PdCu$_{2}$Ga (P4/mmm) by DFT-PBEsol => C$_{13}$ 142.7 GPa, C$_{33}$ 203.9 GPa, C$_{44}$ 75.33 GPa, Poisson's ratio (Voigt–Reuss–Hill average) 0.359, isotropic aggregate V$_{P}$ 4.904 km/s, transverse wave speed c$_{T}$ in a polycrystalline solid 2.302 km/s
MgF$_{2}$(100) (P4$_{2}$/mnm) covered by CaO(100) (Fm-3m) by r2SCAN+rVV10 => work of separation W$_{sep}$ 0.37 J m⁻², shortest interatomic distance across the interface 2.05 Å, interface dipole barrier -1.34 eV
Mg$_{6}$In$_{5}$Ga (C2/m) by DFT-r2SCAN => L* value 89, CIELAB a* -4, b* (CIELAB color) -7, chroma C* 8
Ca2MgI6 (P-31m) by r2SCAN+rVV10 shifted to the HSE06 gap => index of refraction at 589 nm for light polarized perpendicular to the c-axis 2.05, index of refraction for c-polarized light (589 nm) 2.01
Sr$_{3}$CuIrO$_{6}$ (C2/c) by PBEsol+DMFT => maximum PM-phase persistent d-shell moment 0.834 μ_B, highest instantaneous on-site magnetic moment of the d electrons 0.951 μ_B
Hf$_{4}$In$_{2}$CN (P-3m1) by DFT-r2SCAN => elastic constant C$_{11}$ 268 GPa, elastic constant C$_{12}$ 53.7 GPa, elastic constant C$_{13}$ 109 GPa, elastic constant C$_{33}$ 232 GPa, elastic constant C$_{44}$ 98.0 GPa, elastic constant C$_{14}$ 1.3 GPa
YTa$_{3}$N$_{6}$ (P2$_{1}$/m), electrons as charge carriers by HSE06 + SOC => highest power factor normalised by the relaxation time at 300 K 5.0 ×10¹⁰ W/(m K² s), highest power factor normalised by the relaxation time at 600 K 12 ×10¹⁰ W/(m K² s), highest power factor normalised by the relaxation time at 900 K 18 ×10¹⁰ W/(m K² s)
Ag$_{2}$HgSiSe$_{2}$S$_{2}$ (Fmm2) by DFT-r2SCAN => elastic constant C$_{11}$ 68.5 GPa, elastic constant C$_{12}$ 35.8 GPa, elastic constant C$_{13}$ 47.4 GPa, elastic constant C$_{22}$ 98.1 GPa, elastic constant C$_{23}$ 51.7 GPa, elastic constant C$_{33}$ 71.8 GPa
Fr$_{2}$K$_{4}$Fe$_{2}$O$_{5}$ (C2/m) by r2SCAN+U shifted to the HSE06 gap => E$_{onset}$ (direct absorption, α = 1/μm) 3.11 eV, calculated energy difference ΔE (absorption onset minus band gap) 0.49 eV, E$_{onset}$ (direct absorption, α = 10/μm) 3.61 eV, direct absorption coefficient at 589 nm 0.00 per μm, η$_{max}$ of an ideal 0.5 μm thick solar cell (direct transitions only) 2.8 %
Rb$_{3}$GaO$_{3}$ (C2/m) by DFT-r2SCAN => distance to the convex hull 0.0 meV atom⁻¹, cohesion energy 3.66 eV atom⁻¹, density 4.44 g/cm3
BaZnB$_{2}$O$_{5}$ (C2), valence-band holes by r2SCAN + SOC => 300 K Seebeck coefficient when doped to 1e+18 carriers per cubic centimeter 736 μV K⁻¹, 300 K Seebeck coefficient when doped to 1e+19 carriers per cubic centimeter 538 μV K⁻¹, 300 K Seebeck coefficient when doped to 1e+20 carriers per cubic centimeter 341 μV K⁻¹, 300 K Seebeck coefficient when doped to 1e+21 carriers per cubic centimeter 152 μV K⁻¹
Mg$_{2}$Rh$_{2}$B (Cmmm) by DFT-r2SCAN => imaginary part of the interband dielectric function at 3 eV 9.6, imaginary part of the interband dielectric function at 5 eV 7.0
NASICON-type Ti$_{2}$(PO$_{4}$)$_{3}$, (11-20) surface, terminated by 4 O over P and 2 P by DFT-r2SCAN => outward relaxation of surface O atoms relative to the slab center 0.01 Å
Ba$_{2}$CaPtO$_{6}$ (Fm-3m) by DFT-r2SCAN => Curie transition temperature 232 K, T$_{ord}$ (mean field) 301 K, Weiss constant θ 301 K, magnon energy bandwidth 113 meV
MnAl$_{2}$I$_{6}$Br$_{2}$ (C2/m) by r2SCAN+U+rVV10 => hole eff. mass (16° from [10−1]) 0.88 m0, effective mass of holes in the b direction 2.1 m0
La3Pt2NiZn3 (P-62m), neutral Pt vacancy, 27-atom cell, from the pure elements by DFT-HSE06 (remark: doubtful: it includes the strain energy of another functional's geometry) => defect formation enthalpy ΔH$_{f}$ 2.3 eV
Hg$_{2}$SnSiP$_{4}$ (I-4) by DFT-r2SCAN => average volume per atom 23 Å³ per atom
BaSrIn4 (Imm2) by DFT-r2SCAN => Re(ε) at 633 nm 7.6, imaginary part of the relative permittivity at 633 nm 35
In$_{2}$BiTe (P-3m1), (0001) surface by r2SCAN+rVV10 => work function 4.6 eV
Cu2InAlSe4 (I-4) by DFT-r2SCAN => average partial charge on copper by Bader partitioning 0.42 e, average partial charge on indium by Bader partitioning 1.12 e, average partial charge on aluminum by Bader partitioning 2.20 e, average partial charge on selenium by Bader partitioning -1.04 e
hcp Ru (P63/mmc), +1.5% uniaxial strain along [0001] by DFT-PBEsol => lowest zone-center optical phonon frequency (negative if imaginary) 192.7 cm-1
ScAg2Au (I-4m2) by DFT-r2SCAN => unscreened Drude plasma frequency ħω_p 4.89 eV, smallest principal Drude plasma energy ħω_p 3.99 eV, lowest plasmon energy 9.59 eV, plasmonic FOM (−Re ε/Im ε) at 633 nm 0.23, absorptance averaged over the solar spectrum in the opaque limit 40 %, fraction of daylight transmitted by a 10-nm-thick film 40 %
Y$_{2}$PdPt (P2$_{1}$/m) by DFT-r2SCAN => average volume per atom 22 Å³ per atom
LaPt$_{2}$Al$_{2}$ (P4/nmm) by DFT-r2SCAN => average volume per atom 19 Å³ per atom
VSi (Pnma) by DFT-r2SCAN => average volume per atom 13 Å³ per atom
TlNbOI4 (C2) by r2SCAN + SOC => r2SCAN gap with SOC 0.45 eV
ordered inverse spinel magnesium orthostannate (P4$_{1}$22), at 300 K by DFT-r2SCAN => cubic-to-harmonic force ratio in percent at classical thermal displacements 15, percentage contribution of four-phonon processes to the scattering of heat-carrying phonons 2, coherences' conductivity κ$_{C}$ as a percentage of total lattice thermal conductivity 3
2H-MoS2 (P63/mmc), interstitial Fe by the study of a defect in HSE06 (with r2SCAN+rVV10's lattice and size correction) => donor level below the CBM (HSE06) 0.18 eV, HSE06 energy separation between the deepest defect level and the nearest band edge 0.48 eV
Tl$_{2}$YNpSe$_{4}$ (P2/m) by r2SCAN+rVV10 => average volume per atom 29 Å³ per atom
Mg2InSbO6 (R3), electrons by HSE06 + SOC => highest power factor normalised by the relaxation time at 300 K 2.4 ×10¹⁰ W/(m K² s), highest power factor normalised by the relaxation time at 600 K 6.6 ×10¹⁰ W/(m K² s), highest power factor normalised by the relaxation time at 900 K 12 ×10¹⁰ W/(m K² s)
Ni$_{4}$Ag$_{2}$Si$_{7}$ (C2/m) by DFT-r2SCAN => elastic constant C$_{46}$ -17.3 GPa
YTiGe (P4/nmm), (101) surface, terminated by half a plane of Ge over Ti by DFT-r2SCAN => work function 4.5 eV